Simulation summary

crystal & symmetry & theory & vibrational entropy (50 K) [J/(mol K)] & vibrational entropy (100 K) [J/(mol K)] & vibrational entropy (200 K) [J/(mol K)] & vibrational entropy (298 K) [J/(mol K)] & vibrational entropy (600 K) [J/(mol K)] & vibrational entropy (1000 K) [J/(mol K)] & expt. \\
\hline
Ca3Mo2Si3O12 & Ia-3d & r2SCAN+U & 10 & 58 & 188 & 310 & 592 & 828 & - \\
SrLaAsTe & R3m & r2SCAN+rVV10 & 24.0 & 68.8 & 130.0 & 168.4 & 237.2 & 287.6 & - \\
Ba$_2$InAlSe$_5$ & Cmc2$_1$ & r2SCAN+rVV10 & 61.2 & 153.0 & 281.7 & 365.4 & 518.4 & 631.8 & - \\
LiIO$_3$ & P6$_3$ & r²SCAN & 9.5 & 31.0 & 74.0 & 109.0 & 183.5 & 244.0 & - \\
Zr$_2$Co$_2$In & P4/mbm & r²SCAN & 14.0 & 55.5 & 124.5 & 170.5 & 255.5 & 318.5 & - \\
hexagonal Fe$_2$P & - & r²SCAN & 3.0 & 16.2 & 47.1 & 71.4 & 120.0 & 157.5 & standard entropy = 72.38 J/(mol K) (298 K) \\
orthorhombic PrGaO$_3$ & - & r²SCAN & 6.0 & 24.5 & 67.0 & 103.0 & 180.0 & 241.0 & - \\
Ca$_2$W$_3$O$_8$ & Cm & r2SCAN+U & 13 & 52 & 147 & 234 & 426 & 585 & - \\
V$_2$O$_2$F$_3$ & P-1 & r2SCAN+U & 4.2 & 23.8 & 77.7 & 126.0 & 232.4 & 317.8 & - \\
LaScGe & I4/mmm & r²SCAN & 13.2 & 42.6 & 86.4 & 114.6 & 165.9 & 204.0 & - \\
CuSeO$_4$·H$_2$O & P-1 & r²SCAN & 12.6 & 43.2 & 102.6 & 153.9 & 267.3 & 365.4 & - \\
CuHg$_2$AlTe$_4$ & Pmn2$_1$ & r2SCAN+rVV10 & 82.4 & 170.4 & 288.8 & 363.2 & 500.0 & 601.6 & - \\
NaBS2 & R-3c & r²SCAN & 15.2 & 41.6 & 82.8 & 112.4 & 172.8 & 221.6 & - \\
GeV$_4$Se$_4$S$_4$ & F-43m & r²SCAN & 27 & 105 & 257 & 368 & 582 & 746 & - \\
CsNi(CN)$_2$Cl & I4/mmm & r²SCAN & 34.3 & 78.4 & 147.7 & 198.8 & 301.0 & 382.2 & - \\
Ag3SbS4 & I-42m & r²SCAN & 76.0 & 149.6 & 256.0 & 328.0 & 462.4 & 563.2 & - \\